| Compound | Space group | Case | Functional | Result |
|---|---|---|---|---|
| orthorhombic BaY2Se4 (barium yttrium selenide) | Pnma | at 300 K | r2SCAN+rVV10 | median heat-carrier speed in the least thermally conductive direction 1.4 km/s; τ_median of heat carriers along the axis of smallest κ 14 ps |
| orthorhombic Sr2GaSbSe5 | Cmc2_1 | at 300 K | r2SCAN+rVV10 | median heat-carrier speed in the least thermally conductive direction 1.3 km/s; τ_median of heat carriers along the axis of smallest κ 9.7 ps |
| hexagonal Pr3UO6Cl3 | P6_3/m | at 300 K | r²SCAN | median heat-carrier speed in the least thermally conductive direction 1.9 km/s; τ_median of heat carriers along the axis of smallest κ 7.6 ps |
| orthorhombic BaGeN2 | Cmce | at 600 K | r²SCAN | median heat-carrier speed in the least thermally conductive direction 1.8 km/s; τ_median of heat carriers along the axis of smallest κ 4.0 ps |
| monoclinic RbUO3Cl | P2_1/m | at 300 K | r²SCAN | median heat-carrier speed in the most thermally conductive direction 1.8 km/s; median phonon scattering time for heat-carrying modes in the direction of best heat conduction 1.4 ps |
| α-Hg2MoO4 | - | at 300 K | r2SCAN+rVV10 | median heat-carrier speed in the least thermally conductive direction 0.85 km/s; τ_median of heat carriers along the axis of smallest κ 16 ps |
| monoclinic La2Br5 (lanthanum bromide) | P2_1/m | at 300 K | r2SCAN+rVV10 | median heat-carrier speed in the least thermally conductive direction 1.0 km/s; τ_median of heat carriers along the axis of smallest κ 14 ps |
| tetragonal NaCuC2 (sodium copper carbide) | P4/mmm | at 300 K | r²SCAN | median heat-carrier speed in the most thermally conductive direction 9.6 km/s |
| rhombohedral Mn3PS8 | R-3m | at 300 K | r2SCAN+rVV10 | median heat-carrier speed in the least thermally conductive direction 1.7 km/s; τ_median of heat carriers along the axis of smallest κ 56 ps |